Computed values

[r²SCAN] Sc7RhCl12 (R-3): calculated energy gap for the semiconducting spin direction = 0.57 eV
[r2SCAN+rVV10] InTa2Te4 (Imm2): centre of gravity of the occupied Te 5s states with respect to the Fermi energy = -11.54 eV, tellurium 5p occupation number per atom = 4.2, centre of gravity of the occupied Te 5p states with respect to the Fermi energy = -3.18 eV
[r²SCAN] Fe4CoNi2 (R-3m), (20-25) surface: surface energy = 2.56 J m⁻²
[r²SCAN] Ba3AgBiO6 (R-3c): G-modulus = 33.0 GPa, Young's modulus = 88.0 GPa, Poisson coefficient = 0.33, density = 7.11 g cm⁻³, hydrostatic bulk modulus = 86.7 GPa, AU = 0.63
[r²SCAN] CdC7H2O6·3H2O (P1): K0 = 30 GPa
[r2SCAN+rVV10] ordered MgTe0.75S0.25 (Pmm2): single-crystal elastic constant C11 = 67.3 GPa, single-crystal elastic constant C12 = 24.3 GPa, single-crystal elastic constant C13 = 36.3 GPa, single-crystal elastic constant C22 = 69.8 GPa, single-crystal elastic constant C23 = 37.5 GPa, single-crystal elastic constant C33 = 50.5 GPa
[G0W0+BSE] NaLiAu2F8 (C2/m): binding energy of the lowest Q = 0 exciton = 4.630 eV
[r2SCAN with spin–orbit coupling] BaAg2SiSe4 (I-42m) (remark: The undoped crystal's own electrons and holes change the coefficient by 10 μV/K or more up to 10¹⁸ per cm³ at 900 K, and the second set's often at heavier doping and lower temperature too. Those values hang on the gap, and on giving electrons and holes the same relaxation time. r2SCAN usually makes a gap too narrow. HSE06 gives these bands a gap of 1.21 eV): intrinsic Seebeck coefficient at 600 K = -261 μV K⁻¹, intrinsic Seebeck coefficient at 900 K = -188 μV K⁻¹
[r²SCAN] high-temperature clinoenstatite (MgSiO3) (C2/c), at 600 K: phonon thermal conductivity along the a axis = 3.7 W/m-K, LTC along the b-axis = 3.3 W/m-K, κph ∥ c = 6.3 W/m-K
[GGA-PBEsol] Ca5Pd4Ag(101) slab (P4/mmm), 10.3 Å thick film: surface energy = 1.23 J m⁻²
[HSE] Li4Ba2Ca2SbAs3 (Cm): calculated bandgap = 1.13 eV
[r²SCAN] VRh4Zn2Ga (P4/mmm): ε″ (interband, 0.5 eV) = 35, ε″ (interband, 0.75 eV) = 27, ε″ (interband, 1 eV) = 27, ε″ (interband, 1.25 eV) = 25, ε″ (interband, 1.5 eV) = 26, ε″ (interband, 2 eV) = 31
[r²SCAN] K3Dy2YO6 (C2/m): hole effective mass along [100] = 1.7 m0, hole effective mass along the b axis = 1.8 m0, hole effective mass perpendicular to the ab plane = 7.5 m0
[HSE] Cu2ZrSe2S (C2/m): calculated direct gap Eg^dir = 1.43 eV
[HSE] TiAu4 (I4/m): maximum absolute local magnetic moment on Ti (atomic-sphere integration) = 0.89 μ_B
[mBEEF] RbGaC2O6 (R-3) (remark: doubtful): hole conductivity effective mass (directional harmonic mean) = 5.229 m0
[r2SCAN with spin–orbit coupling] ZrS2 (zirconium(IV) sulfide) (R-3m) (remark: The undoped crystal's own electrons and holes change the coefficient by 10 μV/K or more up to 10¹⁸ per cm³ at 900 K, and the second set's often at heavier doping and lower temperature too. Those values hang on the gap, and on giving electrons and holes the same relaxation time. r2SCAN usually makes a gap too narrow. HSE06 gives these bands a gap of 1.62 eV): thermoelectric power of the undoped crystal parallel to the a axis at 600 K = -668 μV K⁻¹, thermoelectric power of the undoped crystal parallel to the a axis at 900 K = -411 μV K⁻¹, intrinsic Seebeck coefficient along the c axis at 600 K = 715 μV K⁻¹, intrinsic Seebeck coefficient along the c axis at 900 K = 544 μV K⁻¹
[r²SCAN] YCoBN (P4/nmm): ε″ (interband, 3 eV) = 9.8, ε″ (interband, 5 eV) = 5.2
[RPA+ on HSE06's orbitals] polar orthorhombic hafnia, diffusion of interstitial F, charge state -1 (remark: this method missed its lab check): Em along [1 0 0] = 0.84 eV
[GGA-PBEsol] Hf2Ge (I4/mcm), Au substituting for Ge, 1 in 8: DOS near EF (about ±0.4 eV) = 0.622 states/eV per atom
[r²SCAN] HoCuS2 (Pnma): Kurtz–Perry effective second-harmonic generation coefficient dKP = 0.00 pm/V, d_max for E(2ω) ∥ E(ω) = 0.00 pm/V
[HSEsol] ordered GeTe0.2Se0.8 (C2/m): V/N = 22.3 Å³ per atom
[r2SCAN+U+rVV10] CrF5 (Pbcm): rms displacement u_rms of Cr along [100] at T = 298 K = 0.140 Å, rms displacement of Cr along the b axis at 298 K = 0.126 Å, rms displacement of Cr along c at 298 K = 0.117 Å, rms displacement u_rms of F along [100] at T = 298 K = 0.178 Å, rms displacement of F along the b axis at 298 K = 0.173 Å, rms displacement of F along c at 298 K = 0.152 Å
[r2SCAN+rVV10] Y4Bi2S9 (P-3c1): conduction-band density-of-states effective mass = 4.3 m0, conduction band effective density of states Nc at 300 K = 2.2e+20 cm⁻³, energy difference between the first and second conduction bands = 0.00 eV, effective mass of a hole (m*h) = 0.75 m0, hole DOS mass mdh = 0.68 m0, valence band effective density of states Nv at 300 K = 1.4e+19 cm⁻³